DFT results

rigid-ion Morse (force field) predicts that Ba2SrSn3O9 in P4/mmm has a unit cell volume of 207.7 Å³ and a number of atoms in the cell of 15.

PET-MAD-S 1.6 (machine-learned potential) gives Hf5ZrGa2N2 in Cm a unit-cell volume of 328.9 Å³ and a number of formula units Z of 2.

MACE-MPA-0 (machine-learned potential) predicts that Zr₂Co₂Ni in Immm has a conventional cell volume (10 atoms) of 152.8 Å³.

GGA-PBEsol predicts that Na₄AuI₅ in R3̄m has a unit cell volume (hexagonal axes, Z = 3) of 940.5 Å³.

r²SCAN gives Tl₂Ag₂SeS in Pmma a unit cell volume (12 atoms) of 299.0 Å³.

PW91 predicts that HfTiN in Pmn21 has a volume of the conventional unit cell (6 atoms) of 84.35 Å³ and a volume per atom of 14.06 Å³.

r2SCAN+U predicts that ScZrV2O6 in P1 has a volume of the conventional unit cell (Z = 1) of 113.3 Å³.

r²SCAN gives Ag₂HgSnTe₄ in I4̄2m a volume of the unit cell (Z = 2) of 544.0 Å³ and a volume per atom of 34.00 Å³.

BEEF-vdW gives Pt₃S₃TeSe₂ in Cm a unit cell volume of 417.6 Å³ and a number of atoms in the cell of 18.

DFT-LDA predicts that LiYPdSi in F4̄3m has a volume of the unit cell (16 atoms) of 252.9 Å³ and a volume per atom of 15.81 Å³.

SevenNet-0 (machine-learned potential) predicts that InSn₂NbO₆ in P4/mmm has a unit cell volume (10 atoms) of 142.5 Å³.

GFN1-xTB (tight binding) predicts that Si₇C in Cm has a unit-cell volume (Z = 2) of 304.2 Å³.